Calculated properties

| compound | space group | system | theory | remark | result |
|---|---|---|---|---|---|
| LiNb0.625Ta0.375O3 | R3c | random alloy | DFT-r2SCAN | - | mixing energy 1.1 meV/atom; interaction parameter 0.024 eV per shared site; density 5.69 g/cm³; volume above Vegard's law 0.0 % |
| PtSe1.257S0.743 | P-3m1 | random alloy | r2SCAN+rVV10 | - | mixing energy 7.0 meV/atom; interaction parameter 0.045 eV per shared site; density 8.62 g/cm³; volume above Vegard's law 1.0 % |
| Ti1.167V3.833Se4 | I4/m | random alloy | DFT-r2SCAN | - | mixing energy 24.3 meV/atom; interaction parameter 0.245 eV per shared site; density 5.68 g/cm³; volume above Vegard's law 0.3 % |
| Ti0.75Zr0.25Si2 | Cmcm | random alloy | DFT-r2SCAN | - | mixing energy 22.7 meV/atom; interaction parameter 0.363 eV per shared site; density 4.28 g/cm³; volume above Vegard's law 0.6 % |
| Pd0.5Rh0.5Si | Pnma | random alloy | DFT-r2SCAN | - | mixing energy -27.2 meV/atom; interaction parameter -0.218 eV per shared site; density 7.74 g/cm³; volume above Vegard's law 0.1 % |
| TiCu0.75Ir0.25Si | Pnma | random alloy | DFT-r2SCAN | - | mixing energy 0.3 meV/atom; interaction parameter 0.004 eV per shared site; density 6.87 g/cm³; volume above Vegard's law 0.2 % |
| YLuO3 | Ia-3 | random alloy | DFT-r2SCAN | - | mixing energy 3.0 meV/atom; interaction parameter 0.030 eV per shared site; density 7.19 g/cm³; volume above Vegard's law 0.0 % |
| Cd0.125Zn0.875GeP2 | I-42d | random alloy | DFT-r2SCAN | - | mixing energy 5.1 meV/atom; interaction parameter 0.188 eV per shared site; density 4.23 g/cm³; volume above Vegard's law 0.0 % |
| Y1.5La1.5Ru | Pnma | random alloy | DFT-r2SCAN | The cell didn't keep the structure that is given, since the atoms of one kind of site moved 0.26 Å together, so its values are those of a distorted form | mixing energy 14.3 meV/atom; interaction parameter 0.076 eV per shared site; density 6.30 g/cm³; volume above Vegard's law 0.7 % |
| Cd0.633Mg0.367CN2 | R-3m | random alloy | DFT-r2SCAN | - | mixing energy 6.9 meV/atom; interaction parameter 0.119 eV per shared site; density 4.05 g/cm³; volume above Vegard's law 0.1 % |
| CaV0.5Al1.5O4 | Pnma | random alloy | r2SCAN+U | - | mixing energy 11.7 meV/atom; interaction parameter 0.218 eV per shared site; density 4.15 g/cm³; volume above Vegard's law 0.2 % |
| YMg0.5Zn0.5 | Pm-3m | random alloy | DFT-r2SCAN | - | mixing energy 19.2 meV/atom; interaction parameter 0.153 eV per shared site; density 4.44 g/cm³; volume above Vegard's law -0.5 % |
| CuW0.875Mo0.125O4 | P-1 | random alloy | DFT-r2SCAN | - | mixing energy 0.2 meV/atom; interaction parameter 0.013 eV per shared site; net spin moment 0.00 μB/atom; density 7.47 g/cm³; volume above Vegard's law 0.0 % |
| CaVScO4 | P21/c | random alloy | r2SCAN+U | - | mixing energy 12.2 meV/atom; interaction parameter 0.171 eV per shared site; density 4.25 g/cm³; volume above Vegard's law 0.1 % |
| Cd0.629Zn0.371Te | F-43m | random alloy | r2SCAN+rVV10 | - | mixing energy 8.2 meV/atom; interaction parameter 0.070 eV per shared site; density 5.77 g/cm³; volume above Vegard's law -0.3 % |
| BiFe0.375Al0.625O3 | R3c | random alloy | r2SCAN+U | - | mixing energy 13.6 meV/atom; interaction parameter 0.289 eV per shared site; density 8.37 g/cm³; volume above Vegard's law 0.5 % |